DFT results

crystal & symmetry & case & theory & result \\
\hline
Na₃YI₆ & C2 & - & r2SCAN meta-GGA & r2SCAN band gap without spin-orbit coupling 3.65 eV \\
dihafnium sulfide & P6₃/mmc & +2.4% (10-10) biaxial strain & MACE-MPA-0 (machine-learned potential) & min. optical phonon freq. at Γ (imag. as negative) 55.49 cm^-1 \\